DFT results

formula, symmetry, theory, result
cubic CdAgZn2, "Fm-3m, cubic", GGA-PBEsol, conventional cell volume 256.2 Å³; number of atoms in the cell 16
rhombohedral Al7PAs4Sb2, "R3m, rhombohedral", DFT-LDA, "conventional cell volume (hexagonal axes, Z = 3) 992.4 Å³"
tetragonal KLaTi2O6, "P4/mmm, tetragonal", PET-MAD-S 1.6 (machine-learned potential), conventional cell volume (Z = 1) 119.1 Å³
orthorhombic Ca6As2Cl3Br3, "Pmmm, orthorhombic", GGA-PBEsol, conventional cell volume 386.2 Å³; number of atoms in the cell 14; volume per atom 27.59 Å³
monoclinic Al6P2SbAs3, "Cm, monoclinic", GGA-PBE, conventional cell volume (Z = 2) 566.3 Å³
In3Ag5S4, Cm, GGA-PBEsol, conventional cell volume (24 atoms) 599.4 Å³
TiTc2Ge, Fm-3m, r2SCAN meta-GGA, conventional cell volume (16 atoms) 228.3 Å³
hexagonal TiV2S3, "P63/mmc, hexagonal", GGA-PBE, conventional cell volume 166.8 Å³; number of formula units Z 2
Mn3Ge, Pm-3m, RPBE, conventional cell volume 51.04 Å³; number of formula units Z 1; volume per atom 12.76 Å³
orthorhombic Ta5Pt, "Cmmm, orthorhombic", PET-OMat-S (machine-learned potential), conventional cell volume (Z = 2) 212.0 Å³
triclinic Na2TlBiI3Br3, "P1, triclinic", r2SCAN meta-GGA, conventional cell volume 383.3 Å³; number of formula units Z 1; volume per atom 38.33 Å³
tetragonal MgCu2Se2, "P-4m2, tetragonal", DFT-LDA, conventional cell volume (Z = 1) 92.65 Å³
GaAlN2, R3m, PET-MAD-S 1.6 (machine-learned potential), conventional cell volume (hexagonal axes) 130.9 Å³; number of atoms in the cell 12
YTaO4, P-4m2, MACE-MPA-0 (machine-learned potential), conventional cell volume (6 atoms) 70.07 Å³
rhombohedral NaAl2Sb2O6F, "R32, rhombohedral", r2SCAN meta-GGA, "conventional cell volume (hexagonal axes, Z = 3) 576.4 Å³"
monoclinic YScSi2O7, "C2/m, monoclinic", GGA-PBE, conventional cell volume (44 atoms) 549.9 Å³; volume per atom 12.50 Å³
monoclinic Al9In3S14, "Pm, monoclinic", PET-OMat-S (machine-learned potential), conventional cell volume 533.2 Å³; number of formula units Z 1
AlMoO3, R32, r2SCAN+U, "conventional cell volume (hexagonal axes, 30 atoms) 303.9 Å³"
Co2Sn3, C2/c, r2SCAN meta-GGA, conventional cell volume (20 atoms) 379.6 Å³
trigonal Mg4TaNbO9, "P3c1, trigonal", GGA-PBEsol, conventional cell volume 322.3 Å³; number of formula units Z 2
orthorhombic Ta3WS8, "Ama2, orthorhombic", r2SCAN+rVV10, conventional cell volume 1868 Å³; number of atoms in the cell 96; volume per atom 19.46 Å³
rhombohedral Cd2Zn2SeTe3, "R3m, rhombohedral", PET-OMAD-S (machine-learned potential), conventional cell volume (hexagonal axes) 709.3 Å³; number of atoms in the cell 24
orthorhombic MoCr3, "Cmcm, orthorhombic", r2SCAN meta-GGA, conventional cell volume 215.8 Å³; number of atoms in the cell 16
trigonal RbTl4Br5, "P3m1, trigonal", r2SCAN meta-GGA, conventional cell volume 405.5 Å³; number of atoms in the cell 10